Calculated properties

CrMo4 (space group R-3m)
functional: DFT-LDA
density of states within about 0.2 eV of the Fermi level: 0.697 states/eV per atom

AgBiW2O8 (silver bismuth tungstate) (space group C2/m)
functional: DFT (r2SCAN)
electron density of states mass: 3.5 m_e
effective density of conduction states at 300 K: 1.6e+20 per cm³
distance to the next conduction band: 0.01 eV
hole mass: 5.0 m_e
hole density of states mass: 6.9 m_e
effective density of valence states at 300 K: 4.6e+20 per cm³

beta-CsSiH3
functional: DFT (r2SCAN)
electron effective mass: 0.71 electron masses

SrAgCrTe3 (space group P21/m)
functional: r2SCAN+rVV10 shifted to the HSE06 gap
refractive index at long wavelengths: 3.43
electronic permittivity: 11.8
refractive index at 589 nm: 3.33
birefringence at long wavelengths: 0.245
birefringence at 589 nm: 0.529
onset of direct absorption at 1 per μm: 0.87 eV

ordered GeSe0.5S0.5 (space group Pmc21)
functional: r2SCAN+rVV10
mean phonon frequency (Ge): 133 cm-1
mean phonon frequency (Se): 139 cm-1
mean phonon frequency (S): 224 cm-1

CsRbCuF4 (space group Cmcm)
functional: r2SCAN+U
formation energy: -2.55 eV per atom

Sr2InGaS5 (space group Cmc21)
functional: DFT (r2SCAN)
static dielectric constant: 14.6

CaBi6V4O20 (space group P-1), Sn replacing Bi, on the 2i (0.2, 0.71, 0.67) site
functional: r2SCAN with HSE06 band edges
zero phonon line (hole capture at charge -1): 2.02 eV
relaxation energy (hole capture at charge -1): 0.99 eV
mean phonon energy (hole capture at charge -1): 48 meV
lower bound on the Huang Rhys factor (hole capture at charge -1): 20.6
classical barrier to nonradiative capture (hole capture at charge -1): 0.27 eV
emission peak if radiative (hole capture at charge -1): 1.04 eV

Y2Rh5Ga2Bi (space group P4/mbm)
functional: DFT (r2SCAN)
computed band gap: 0.00 eV

Sc2Zn2In (space group P4/mbm), (001) surface
functional: DFT (r2SCAN)
surface energy: 1.34 J/m²

CdAl4As4Se (space group R3m), As vacancy, Wyckoff position 3a (0, 0, 0.05)
functional: r2SCAN with HSE06 band edges
remark: further charges may be stable
unpaired electrons (charge +3): 0.00
unpaired electrons (charge +1): 0.00
unpaired electrons (charge 0): 1
unpaired electrons (charge -1): 0.00

HfZrAuZn (space group Amm2)
functional: DFT (r2SCAN)
field gradient Vzz (Hf): -9.99 ×10²¹ V/m²
quadrupole coupling size (Hf): 814 MHz
highest NQR line (Hf): 172 MHz
field gradient Vzz (Zr): -5.98 ×10²¹ V/m²
field gradient's asymmetry (Zr): 0.41